DFT results

r2SCAN+rVV10 run on Cs2Pt3Se4 (Fmmm) finished: heat capacity at 50 K and constant volume = 105.3 J/(mol K), heat capacity at 100 K and constant volume = 168.3 J/(mol K), heat capacity at 200 K and constant volume = 207.0 J/(mol K), heat capacity at 298 K and constant volume = 216.0 J/(mol K), heat capacity at 600 K and constant volume = 222.3 J/(mol K), heat capacity at 1000 K and constant volume = 224.1 J/(mol K)
r2SCAN+rVV10 run on Rb4CdCl6 (R-3c) finished: heat capacity at 50 K and constant volume = 133 J/(mol K), heat capacity at 100 K and constant volume = 217 J/(mol K), heat capacity at 200 K and constant volume = 257 J/(mol K), heat capacity at 298 K and constant volume = 266 J/(mol K), heat capacity at 600 K and constant volume = 273 J/(mol K), heat capacity at 1000 K and constant volume = 274 J/(mol K)
r2SCAN+rVV10 run on AsBa2BiSn (P21/m) finished: heat capacity at 50 K and constant volume = 75.0 J/(mol K), heat capacity at 100 K and constant volume = 105.5 J/(mol K), heat capacity at 200 K and constant volume = 119.0 J/(mol K), heat capacity at 298 K and constant volume = 122.0 J/(mol K), heat capacity at 600 K and constant volume = 124.0 J/(mol K), heat capacity at 1000 K and constant volume = 124.5 J/(mol K)
r2SCAN+rVV10 run on wurtzite AsIn finished: heat capacity at 50 K and constant volume = 18.6 J/(mol K), heat capacity at 100 K and constant volume = 34.0 J/(mol K), heat capacity at 200 K and constant volume = 44.6 J/(mol K), heat capacity at 298 K and constant volume = 47.4 J/(mol K), heat capacity at 600 K and constant volume = 49.2 J/(mol K), heat capacity at 1000 K and constant volume = 49.6 J/(mol K); vs observed: AsIn (cubic, F-43m): heat capacity = 47.78 J/(mol K)